Computed values

RhPtBi4 (space group Cm) / r2SCAN meta-GGA / volume of the unit cell: 312.7 Å³ / number of atoms in the cell: 12 / volume per atom: 26.06 Å³
La₆AlInC₂ (space group Fm3̄m, #225) / N12-SX / volume of the unit cell: 1160 Å³ / number of atoms in the cell: 40
CaPdSn₆ (space group P4/mmm, #123) / r2SCAN meta-GGA / volume of the unit cell: 223.1 Å³ / number of atoms in the cell: 8
ZnHgSeTe (space group Pmm2, #25) / revTPSS / volume of the unit cell: 114.2 Å³ / number of atoms in the cell: 4 / volume per atom: 28.56 Å³
In₂Al₃As₄Bi (space group R3m, #160) / r2SCAN meta-GGA / volume of the unit cell (hexagonal axes, Z = 3): 803.9 Å³
MnNi5Al (space group P4/mmm) / r2SCAN meta-GGA (remark: not the ground state; doubtful) / volume of the unit cell (Z = 1): 84.45 Å³ / volume per atom: 12.06 Å³
NaAuSe (space group P4/nmm) / revPBE / volume of the unit cell (6 atoms): 139.4 Å³ / volume per atom: 23.23 Å³
lithium fluoride (LiF) (space group Fm3̄m, #225) / r²SCAN+D4 / volume of the unit cell (Z = 4): 63.04 Å³
TaSn₄S₇Se₃ (space group P3m1, #156) / r²SCAN+D3(BJ) / volume of the unit cell: 347.1 Å³ / number of formula units Z: 1
Rb₅KF₇ (space group Cmcm, #63) / r2SCAN meta-GGA / volume of the unit cell (52 atoms): 1147 Å³ / volume per atom: 22.06 Å³
Zn₄Ga₇Al (space group Amm2, #38) / PET-OMat-S (machine-learned potential) / volume of the unit cell: 453.7 Å³ / number of formula units Z: 2
Ni₂CuAgIn₂ (space group Amm2, #38) / MACE-MPA-0 (machine-learned potential) / volume of the unit cell: 215.5 Å³ / number of formula units Z: 2 / volume per atom: 17.95 Å³
K₂LiVF₆ (space group Fm3̄m, #225) / r²SCAN+U / volume of the unit cell (Z = 4): 510.0 Å³
Ba₃Ru₂O₇ (space group I4/mmm, #139) / r2SCAN meta-GGA / volume of the unit cell (Z = 2): 345.8 Å³
TaNiCo4 (space group F-43m) / mBEEF (remark: doubtful) / volume of the unit cell: 280.5 Å³ / number of formula units Z: 4
pyrite-type magnesium ditelluride / PET-OMat-S+D3(BJ) (machine-learned potential) / volume of the unit cell: 340.3 Å³ / number of atoms in the cell: 12 / volume per atom: 28.36 Å³
Al2AsPSe8 (space group C2) / HSE06+D3(BJ) / volume of the unit cell: 602.2 Å³ / number of formula units Z: 2
Ti₃Mo₃Al₂C₄ (space group P3̄m1, #164) / DFT (PBEsol) / volume of the unit cell (Z = 1): 147.4 Å³ / volume per atom: 12.28 Å³
SrMg₂Sb₂ (space group C2/m, #12) / PET-OMAD-S (machine-learned potential) / volume of the unit cell (Z = 2): 295.2 Å³
KIn3Cl4 (space group P21/m) / r²SCAN+rVV10 / volume of the unit cell (16 atoms): 465.8 Å³
Cr₂ZnGe (space group Cmcm, #63) / r2SCAN meta-GGA / volume of the unit cell (16 atoms): 233.8 Å³
SrAu₅ (space group P6/mmm, #191) / SCAN / volume of the unit cell: 124.6 Å³ / number of formula units Z: 1 / volume per atom: 20.77 Å³
YCuOSe (space group P4/nmm, #129) / SevenNet-l3i5 (machine-learned potential) / volume of the unit cell: 133.3 Å³ / number of atoms in the cell: 8
Sr-122 (SrFe₂As₂) (space group I4/mmm, #139) / LAK / volume of the unit cell (Z = 2): 211.3 Å³ / volume per atom: 21.13 Å³